DFT results

SevenNet-0 (machine-learned potential) gives zinc-blende AlAs [F-43m] a volume of the unit cell of 188.0 Å³, a number of formula units Z of 4 and a volume per atom of 23.50 Å³.
GGA-PBEsol gives Ca2Al3Ge [P-6m2] a cell volume (Z = 1) of 140.3 Å³.
r²SCAN gives KAuC2 [P4/mmm] a volume of the unit cell (Z = 1) of 93.87 Å³ and a volume per atom of 23.47 Å³.
HSE06 gives CsK2At3 [P-3m1] a cell volume V of 322.2 Å³, a number of atoms in the cell of 6 and a volume per atom of 53.69 Å³.
MACE-MPA-0+D3(BJ) (machine-learned potential) predicts that GeSSe [P3m1] has a volume of the unit cell of 62.95 Å³ and a number of atoms in the cell of 3.
GGA-PBEsol gives CsCl-type AgF a unit cell volume (Z = 1) of 25.84 Å³.
GGA-PBEsol predicts that CrFe3Si4 (chromium iron silicide) [R3] has a cell volume (hexagonal axes) of 263.2 Å³ and a number of formula units Z of 3.
GGA-PBE gives intermetallic NiPt [R-3m] a unit cell volume (hexagonal axes, 6 atoms) of 81.40 Å³ and a volume per atom of 13.57 Å³.